DFT results

Compound & Symmetry & System & Functional & Remark & Result \\
\hline
TaW & C2/m & - & r2SCAN & - & bulk modulus 255 GPa \\
TaNi2Te3 & - & Pd substituting for Ni (9-fold site) in a sheet, 1 in 12 & WC & doubtful: it includes the strain energy of another functional's geometry & substitution energy 0.06 eV \\
Sn2Pb2SSe2Te & Pmm2 & - & r2SCAN & - & lattice constant a 4.299 Å; lattice constant b 6.167 Å; lattice constant c 9.050 Å; density 6.708 g/cm³; mean distance to the nearest neighbour 2.914 Å \\
Pd12Te & R-3 & - & PBEsol & - & magnetic moment 0.00 μB/atom \\
AsIrTe(010) & P2_1/c, #14 & t_film = 12.3 Å & SCAN+rVV10 & doubtful: it includes the strain energy of another functional's geometry & surface energy 1.53 J/m2 \\
NiNpO8Sn2 & Cmmm, #65 & - & r²SCAN+U & - & electron density of states mass 6.2 m_e; effective density of conduction states at 300 K 3.8e+20 per cm³; distance to the next conduction band of its spin 0.13 eV; hole density of states mass 27 m_e; effective density of valence states at 300 K 3.5e+21 per cm³; distance to the next valence band of its spin 0.08 eV \\
Gd2FeSbO7 & Imma & - & r²SCAN+U & - & mean spins with what they induce (Fe) 5 μB \\
HfNiSi4 & R-3m & - & PBEsol & doubtful: the average over energy may be far from the value at the Fermi level itself, and can even change the other way & density of states within about 0.2 eV of the Fermi level 0.338 states/eV per atom \\